DFT results

| Formula | Symmetry | System | Theory | Remark | Result |
|---|---|---|---|---|---|
| Ti2FeIrCo2Al2 | P-4m2 | - | LDA | doubtful: it includes the strain energy of another functional's geometry | energy of formation -0.74 eV/atom |
| CuZr$_{3}$As | Cmcm | - | BEEF-vdW | - | density of states within about 0.2 eV of the Fermi level 0.882 states/eV per atom |
| Ni$_{3}$Ce | P6$_{3}$/mmc | - | r2SCAN | - | net moment 0.02 μB/atom |
| BaCl$_{2}$O$_{8}$ | Fddd | - | r2SCAN+rVV10 | - | density-of-states mass of the electrons 0.71 mₑ; density-of-states mass of the holes 11.26 mₑ; electrons' least distance to the next band, among the states near their edge 0.10 eV; electron mass in the lightest direction 0.73 mₑ; electron mass in the heaviest direction 0.85 mₑ; distance from the electrons' edge to the other spin's 0.00 eV |
| PtLa$_{2}$As$_{2}$ | P6$_{3}$/mmc | - | LAK | doubtful: it includes the strain energy of another functional's geometry | energy of formation -1.57 eV/atom |
| Nb$_{3}$BiO$_{9}$ | P2$_{1}$/m | holes | r2SCAN + spin-orbit coupling | - | highest power factor over relaxation time (300 K) 12 ×10¹⁰ W/(m K² s); highest power factor over relaxation time (600 K) 20 ×10¹⁰ W/(m K² s); highest power factor over relaxation time (900 K) 23 ×10¹⁰ W/(m K² s) |
| orthorhombic SrAg2SiTe4 | I222 | - | TASK | - | mean electron mass 0.36 m_e |
| Sc$_{4}$AsSe$_{3}$ | Cmmm | - | PET-OMat-S (machine-learned potential) | - | volume 20.7 Å³/atom |
| C11H13NO3S | P-1 | - | r2SCAN+rVV10 shifted to the HSE06 gap | - | refractive index at long wavelengths 1.74; electronic permittivity 3.02; refractive index at 589 nm 1.77; birefringence at long wavelengths 0.349; birefringence at 589 nm 0.391; Abbe number 27 |
| C20H24N2O14Rb2 | P-1 | (1-11) surface, ending in H (out of HO2) over O (out of HO), half a plane of H, HO, H (out of HO), 2 O (out of HO2) and H | r2SCAN+rVV10 | - | empty surface states below conduction bottom 0.11 eV; tensile surface stress averaged over directions 0.2 N/m |
| SnIn$_{3}$Ir$_{2}$Ba$_{2}$ | Cm | - | r2SCAN | - | bulk modulus 55 GPa |
| Al$_{2}$Pd$_{2}$Ba | I4/mmm | - | r2SCAN | - | bulk modulus 50 GPa |
| ordered ZnSn$_{0.5}$Si$_{0.5}$As$_{2}$ | I$\bar{4}$ | Sn$_\text{Zn}$, Wyckoff position 2a (0, 0, 0) | r2SCAN with HSE06 band edges | - | zero phonon line (hole capture at charge +1) 1.13 eV; relaxation energy (hole capture at charge +1) 0.19 eV; mean phonon energy (hole capture at charge +1) 24 meV; lower bound on the Huang Rhys factor (hole capture at charge +1) 8.0; classical barrier to nonradiative capture (hole capture at charge +1) 1.14 eV; emission peak if radiative (hole capture at charge +1) 0.94 eV |
| Zr3PdPt2ZnIn2 | Amm2 | - | r2SCAN | - | colour CIELAB (L*) 79; colour CIELAB (a*) -1; colour CIELAB (b*) 3; colour CIELAB (C*) 3 |
| BeCdPo2 | Pmn21 | - | PET-MAD-S 1.6 (machine-learned potential) | - | volume 30.9 Å³/atom |
| YMg$_{2}$Ge$_{2}$ | I4/mmm | - | rSCAN | doubtful: it includes the strain energy of another functional's geometry | energy of formation -0.50 eV/atom |
| ordered AgInTe$_{1.5}$Se$_{0.5}$ | C2 | - | r2SCAN+rVV10 | - | highest phonon frequency 209 cm-1; highest longitudinal phonon frequency at gamma 209 cm-1; mean phonon frequency 107 cm-1; Debye temperature of the mean phonon frequency 205 K; widest phonon gap 10 cm-1; zero point energy 19.9 meV/atom |
| ScLa$_{2}$Sb$_{3}$ | C2/m | - | r2SCAN+rVV10 | - | states at the Fermi level 0.12 per eV per atom |
| C$_{6}$H$_{18}$Cr$_{2}$N$_{12}$ | R$\bar{3}$ | - | vdW-DF-C09 | - | largest spin moment on one atom 2.853 μB |
| Al$_{5}$O$_{3}$N$_{3}$ | Pmm2 | - | r2SCAN | - | electron mass (along c) 0.43 m_e; electron mass (along a) 0.46 m_e; electron mass (along b) 0.87 m_e |
| P-31m Ta2N(0001) on P63/m LaBr3(10-10) | - | - | r2SCAN+rVV10 | - | shortest distance across 2.44 Å; interface dipole 0.0912 eV |
| orthorhombic NiMnGe | Pnma | - | r2SCAN | - | shear modulus 52 GPa; Young's modulus 136 GPa |
| C$_{11}$H$_{17}$NO$_{9}$Zn | P1 | - | r2SCAN+rVV10 | - | mean electron mass 24.00 m_e |
| RuMgO$_{4}$ | Pnc2 | T = 300 K | r2SCAN | - | frequency below which heat is carried (50%) 87 cm-1; frequency below which heat is carried (90%) 220 cm-1 |